r²SCAN gives Ni12Pt3Zn (No. 123) a plasma frequency of 4.88 eV, a rms Fermi velocity of 3.28 ×10⁵ m/s, a resistivity times mean free path of 9.58 ×10⁻¹⁶ Ω m², a lowest plasma frequency of 4.30 eV, a highest plasma frequency of 5.14 eV and a resistivity times mean free path along best axis of 8.17 ×10⁻¹⁶ Ω m².
r²SCAN predicts that ScMgCo (No. 63) has a plasma frequency of 4.04 eV, a rms Fermi velocity of 4.59 ×10⁵ m/s, a resistivity times mean free path of 15.6 ×10⁻¹⁶ Ω m², a lowest plasma frequency of 3.57 eV, a highest plasma frequency of 4.46 eV and a resistivity times mean free path along best axis of 13.7 ×10⁻¹⁶ Ω m².
r2SCAN+rVV10 gives CoTeSe2 (P21/m) a plasma frequency of 2.45 eV, a rms Fermi velocity of 3.26 ×10⁵ m/s, a resistivity times mean free path of 28.2 ×10⁻¹⁶ Ω m², a lowest plasma frequency of 1.47 eV, a highest plasma frequency of 3.63 eV and a resistivity times mean free path along best axis of 13.6 ×10⁻¹⁶ Ω m².
r²SCAN gives Mo3RuBe8 (No. 156) a plasma frequency of 3.74 eV, a rms Fermi velocity of 4.23 ×10⁵ m/s, a resistivity times mean free path of 15.9 ×10⁻¹⁶ Ω m², a lowest plasma frequency of 3.64 eV, a highest plasma frequency of 3.93 eV and a resistivity times mean free path along best axis of 14.8 ×10⁻¹⁶ Ω m².
r²SCAN gives Fe2Sb (No. 129) a plasma frequency of 4.15 eV, a rms Fermi velocity of 5.27 ×10⁵ m/s, a resistivity times mean free path of 16.1 ×10⁻¹⁶ Ω m², a lowest plasma frequency of 1.81 eV, a highest plasma frequency of 4.92 eV and a resistivity times mean free path along best axis of 11.8 ×10⁻¹⁶ Ω m².
r²SCAN predicts that Y2Pt3GeSi4 (No. 115) has a plasma frequency of 4.15 eV, a rms Fermi velocity of 6.45 ×10⁵ m/s, a resistivity times mean free path of 19.8 ×10⁻¹⁶ Ω m², a lowest plasma frequency of 2.73 eV, a highest plasma frequency of 4.70 eV and a resistivity times mean free path along best axis of 15.9 ×10⁻¹⁶ Ω m².
r²SCAN predicts that Mo3S3Br (R-3) has a plasma frequency of 1.53 eV, a rms Fermi velocity of 1.68 ×10⁵ m/s, a resistivity times mean free path of 38.5 ×10⁻¹⁶ Ω m², a lowest plasma frequency of 1.43 eV, a highest plasma frequency of 1.57 eV and a resistivity times mean free path along best axis of 36.8 ×10⁻¹⁶ Ω m².
r²SCAN gives V2Co3B2 (Cmmm) a plasma frequency of 3.44 eV, a rms Fermi velocity of 2.80 ×10⁵ m/s, a resistivity times mean free path of 13.5 ×10⁻¹⁶ Ω m², a lowest plasma frequency of 2.83 eV, a highest plasma frequency of 3.81 eV and a resistivity times mean free path along best axis of 11.3 ×10⁻¹⁶ Ω m².